First-principles data

Compound; Space group; Case; expt.; Method; Remark; Result
Ga4InP4Sb; Imm2; (100) slab, thickness t = 6.0 Å; -; PET-OMat-S+D3(BJ) (machine-learned potential); -; surface energy σ 0.84 J/m2
Y6NSe3S2; C2/m; -; -; r2SCAN meta-GGA; -; "width of the photon-energy range with hyperbolic dispersion 0.53 eV; mean ε2 over 800–2500 nm (interband only, no Drude term) 27"
RhMnB2; P21/c; -; -; r2SCAN meta-GGA; -; "G 121 GPa; Young's modulus 310 GPa"
Sr2PO4Cl; Pbcm; -; -; r2SCAN + spin-orbit coupling; -; "magnitude of the valence-band spin splitting 0.00 meV; valence-band spin-splitting coefficient α 0.00 eV Å; conduction-electron spin splitting 0.00 meV; spin-splitting coefficient α_CB 0.00 eV Å"
5H-AlCaSi; -; titanium replacing calcium (TiCa) (site 3 of 3), substitution level 1/15; -; r2SCAN meta-GGA; -; substitution energy E_sub 1.45 eV
Zn8Au3Ag2; C2/m; -; -; r2SCAN meta-GGA; -; "PDOS(E_F) of silver 4d orbitals per eV per atom of Ag 0.035; PDOS(E_F) of gold 5d orbitals per eV per atom of Au 0.049; PDOS(E_F) of zinc 3d orbitals per eV per atom of Zn 0.004"
2H delafossite copper aluminum oxide; -; antisite copper on the aluminum sublattice (CuAl); -; r2SCAN with HSE06 band edges; further charges may be stable; emission linewidth at 300 K for electron capture by the 0 charge state 0.38 eV
BiSeI (bismuth selenoiodide); Pnma; -; density 7.16 g/cm³ (298 K, X-ray); r2SCAN+rVV10; -; "mass density 6.95 g/cm³; energy above the convex hull of competing phases -20 meV/atom; cohesion energy 2.73 eV atom⁻¹"
glassy Hf25.3Ti8O66.7; -; -; -; r2SCAN+rVV10; a learned potential made the glass; "site-averaged Hf Born charge 5.12 e; site-averaged O Born charge -2.53 e; site-averaged Ti Born charge 4.91 e"
OsMg2BaH8; P42/mmc; -; -; r2SCAN meta-GGA; -; "vibrational frequency with the highest IR intensity 1708 1/cm; I_IR of the strongest band 2496 km/mol; total IR intensity 11635 km/mol; highest LO frequency of the IR-active modes 1811 1/cm"
Sm2BaO4; Pnma; -; -; r2SCAN meta-GGA; -; "rms atomic displacement of barium per Cartesian direction at 0 K 0.036 Å; rms atomic displacement of samarium per Cartesian direction at 0 K 0.031 Å; rms atomic displacement of oxygen per Cartesian direction at 0 K 0.059 Å"
Ba2Si3; Cmcm; -; -; G₀W₀@r2SCAN; -; "G0W0 electron lifetime at 2 eV 4.3 fs; electron IMFP at 2 eV (G0W0) 2.3 nm; electron IMFP at 5 eV (G0W0) 0.76 nm; hot-hole lifetime at 2 eV (G0W0) 6.3 fs; inelastic scattering length of holes at 2 eV in the G0W0 approximation 1.6 nm"